tetragonal barium molybdate(VI), point defect Nb_Mo | DD-RSH-CAM | transition level above valence band (+2/+1) 2.12 eV | transition level below conduction band (+2/+1) 5.33 eV | transition level above valence band (+1/0) 2.86 eV | transition level below conduction band (+1/0) 4.59 eV | transition level above valence band (0/-1) 2.87 eV | transition level below conduction band (0/-1) 4.57 eV
sodium cadmium uranium nitride (Na4CdU3N8) in #166, point defect H_i | HSE | transition level above valence band (+1/0) 0.70 eV | transition level below conduction band (+1/0) 1.57 eV
alpha-zinc metaphosphate, point defect v_O, 8f lattice site located at 0.15, 0.49, 0.46 | DD-RSH-CAM (remark: further charges may be stable) | transition level above valence band (+2/0) 5.27 eV | transition level below conduction band (+2/0) 4.50 eV | transition level above valence band (0/-1) 7.48 eV | transition level below conduction band (0/-1) 2.29 eV | transition level above valence band (-1/-2) 7.75 eV | transition level below conduction band (-1/-2) 2.03 eV
melt-quenched amorphous InO (atomic ratio In:O = 40:60), point defect Y_In, arithmetic mean over sites | HSE (remark: this method failed its lab check; a learned potential made the glass; the carrier often lies away from the defect) | transition level above valence band (+1/0) 0.63 eV | transition level below conduction band (+1/0) 1.49 eV
double perovskite Ba2MgMoO6, point defect Mg_Mo | HSE (remark: further charges may be stable) | transition level above valence band (+1/0) 0.54 eV | transition level below conduction band (+1/0) 2.92 eV | transition level above valence band (0/-1) 1.23 eV | transition level below conduction band (0/-1) 2.23 eV | transition level above valence band (-1/-3) 1.52 eV | transition level below conduction band (-1/-3) 1.94 eV
monoclinic gallium sesquioxide, nearest-neighbor S_O–O_i pair | PBE0 | transition level above valence band (0/-2) 4.50 eV
zinc blende SiGe in #216, nearest-neighbor v_Si–H_i pair, atomically ordered alloy | r²SCAN | transition level above valence band (+1/0) -0.02 eV | transition level above valence band (0/-1) 0.28 eV | transition level above valence band (-1/-2) 0.65 eV | transition level above valence band (-2/-3) 0.91 eV
alpha-aluminum(III) oxide, nearest-neighbor N_O–N_O pair | HSE | transition level above valence band (-1/-2) 3.70 eV | transition level below conduction band (-1/-2) 4.40 eV
strontium gallium tantalate in #87, point defect Ti_Ta | HSE | transition level above valence band (-1/-2) 4.66 eV | transition level below conduction band (-1/-2) 1.00 eV
orthorhombic silver gallium disulfide, point defect S_Ga | r²SCAN with HSE06 band edges | transition level above valence band (-2/-3) 2.36 eV | transition level below conduction band (-2/-3) 0.02 eV
melilite-type Sr2MgGe2O7, point defect La_Sr | DD-RSH-CAM | transition level above valence band (+1/-1) 6.76 eV | transition level below conduction band (+1/-1) 0.98 eV
Ag7TaS6 in Pc, Fe on Ta's site | HSE | transition level above valence band (0/-1) 0.25 eV | transition level below conduction band (0/-1) 1.44 eV | transition level above valence band (-1/-2) 0.72 eV | transition level below conduction band (-1/-2) 0.97 eV
Hf2ON2 in #139, point defect v_Hf | HSE | transition level above valence band (-3/-4) 1.55 eV | transition level below conduction band (-3/-4) 1.47 eV
Bi3SbTe6 in #166, point defect v_Bi | r²SCAN+rVV10 with HSE06 band edges | transition level above valence band (+1/-3) 0.18 eV | transition level below conduction band (+1/-3) 0.54 eV
Ba2SrSeO6 in #225, point defect v_Ba | r²SCAN with HSE06 band edges | transition level above valence band (-1/-2) 1.17 eV | transition level below conduction band (-1/-2) 3.40 eV
gallium monoarsenide, nearest-neighbor N_As–S_As pair | HSE (remark: the host may rearrange around N_As–S_As(-1)) | transition level above valence band (+1/-1) 1.30 eV | transition level below conduction band (+1/-1) 0.05 eV
Ag2CdSiTe2Se2 in #5, point defect v_Si | r²SCAN+rVV10 with HSE06 band edges | transition level above valence band (+2/0) 0.35 eV | transition level below conduction band (+2/0) 0.98 eV | transition level above valence band (-1/-2) 1.06 eV | transition level below conduction band (-1/-2) 0.27 eV
cadmium zinc selenide (Cd2ZnSe3) in #44, point defect Li_Zn | HSE (remark: further charges may be stable) | transition level above valence band (+1/0) 0.01 eV | transition level below conduction band (+1/0) 1.70 eV | transition level above valence band (0/-1) 0.06 eV | transition level below conduction band (0/-1) 1.65 eV
HfS2 in R-3m, interstitial H | r²SCAN+rVV10 with HSE06 band edges (remark: further charges may be stable) | transition level above valence band (+1/-1) 1.70 eV | transition level below conduction band (+1/-1) 0.07 eV
zinc-blende ZnSe in F-43m, Al on Zn's site next to a vacancy of Se | r²SCAN | transition level above valence band (+3/+1) 0.41 eV
tungsten sulfide selenide in #164, point defect Se_W | r²SCAN+rVV10 with HSE06 band edges | transition level above valence band (0/-1) 0.72 eV | transition level below conduction band (0/-1) 0.67 eV | transition level above valence band (-1/-2) 1.31 eV | transition level below conduction band (-1/-2) 0.08 eV
indium gallium nitride (InGaN2) in #122, point defect v_In | r²SCAN with HSE06 band edges (remark: further charges may be stable) | transition level above valence band (+3/-1) 0.91 eV | transition level below conduction band (+3/-1) 0.59 eV
Y2ZnO4 in C2/m, Mg on Y's site, site 4i at 0.11 0 0.45 | HSE | transition level above valence band (+1/-1) 1.12 eV | transition level below conduction band (+1/-1) 3.51 eV
beta-dibarium titanate, point defect Ti_i | r²SCAN with HSE06 band edges | transition level above valence band (+4/+3) 2.41 eV | transition level below conduction band (+4/+3) 3.32 eV | transition level above valence band (+3/+2) 3.55 eV | transition level below conduction band (+3/+2) 2.18 eV | transition level above valence band (+2/+1) 4.24 eV | transition level below conduction band (+2/+1) 1.50 eV
yttrium scandium oxide (YSc3O6) in #206, point defect v_O | HSE (remark: further charges may be stable) | transition level above valence band (+2/+1) 3.35 eV | transition level below conduction band (+2/+1) 2.08 eV | transition level above valence band (+1/0) 4.13 eV | transition level below conduction band (+1/0) 1.30 eV
AgCu2AsS4 in I-42m, Ag vacancy | HSE | transition level above valence band (0/-1) 0.04 eV | transition level below conduction band (0/-1) 1.16 eV
zinc-blende AlAs in F-43m, Ti on Al's site | r²SCAN with HSE06 band edges | transition level above valence band (+1/0) 1.01 eV | transition level below conduction band (+1/0) 1.08 eV | transition level above valence band (0/-1) 1.81 eV | transition level below conduction band (0/-1) 0.28 eV
SrCaP2 in P-62m, Si on P's site, site 2e at 0 0 0.19 | r²SCAN+rVV10 with HSE06 band edges | transition level above valence band (+1/0) 0.19 eV | transition level below conduction band (+1/0) 0.94 eV | transition level above valence band (0/-1) 0.61 eV | transition level below conduction band (0/-1) 0.52 eV
silver cadmium gallium selenide (AgCd2GaSe4) in #121, point defect In_Cd | DD-RSH-CAM | transition level above valence band (+1/0) 1.92 eV | transition level below conduction band (+1/0) 0.01 eV
alpha-NaFeO2-type SrHfN2 in #166, point defect Eu_Sr | r²SCAN with HSE06 band edges | transition level above valence band (+1/0) 0.89 eV | transition level below conduction band (+1/0) 0.30 eV
zircon-type YAsO4 in I41/amd, As vacancy | HSE (remark: further charges may be stable) | transition level above valence band (+2/+1) 1.54 eV | transition level below conduction band (+2/+1) 4.57 eV | transition level above valence band (+1/-1) 3.32 eV | transition level below conduction band (+1/-1) 2.79 eV | transition level above valence band (-1/-3) 4.11 eV | transition level below conduction band (-1/-3) 2.00 eV
calcium bismuth oxide (CaBi2O4) in #15, point defect Pb_Bi, 8f lattice site located at 0.08, 0.26, 0.99 | HSE (remark: further charges may be stable) | transition level above valence band (+1/-1) 0.98 eV | transition level below conduction band (+1/-1) 2.69 eV